Simulation summary

Crystal & Space group & Theory & Result \\
\hline
Li2ZrSnSe4 & P2/m & r²SCAN & ε″ (interband, 3 eV) 7.3; ε″ (interband, 5 eV) 13 \\
CdCuTi6 & Pm-3 & r²SCAN & density 5.81 g/cm3; energy above the convex hull of competing phases 71 meV/atom; atomization energy per atom 4.14 eV/atom; DOS at the Fermi level 0.95 per eV per atom \\
NiGeAs4 & P21/c & r²SCAN & real part ε1 of the complex permittivity for 633 nm light 9.4; imaginary part of the relative permittivity at 633 nm 31 \\
manganese(II) hexafluoroarsenate (Mn(AsF6)2) & P-1 & r²SCAN+U+rVV10 & spacing between the uppermost valence band and the next one of like spin 0.02 eV \\